{"formula": "VCrRhPt", "sg": "I-4m2, tetragonal", "xc": "DFT (r2SCAN)", "ε′(633 nm)": 6.3, "ε″(633 nm)": 33}
{"formula": "ScNiGa2", "sg": "Cmcm", "xc": "DFT (r2SCAN)", "ε′(633 nm)": -2.2, "ε″(633 nm)": 20}
{"formula": "La2Rh4GaP3", "sg": "P-4m2, tetragonal", "xc": "DFT (r2SCAN)", "ε′(633 nm)": -0.33, "ε″(633 nm)": 15}
{"formula": "Ag2CuSiSe4", "sg": "I-4, tetragonal", "xc": "DFT (r2SCAN)", "ε′(633 nm)": 4.3, "ε″(633 nm)": 0.77}